Computed values

DFT-r2SCAN predicts that ZnIn₂GeO₆ (space group R3, No. 146) has a ΔEf of -1.7 eV per atom.
DFT-PBE predicts that LuSc(BO₃)₂ (space group R-3, No. 148) has a density of 5.14 g/cc, an energy above the convex hull of competing phases of 0 meV/atom and a cohesive energy per atom of 6.99 eV per atom.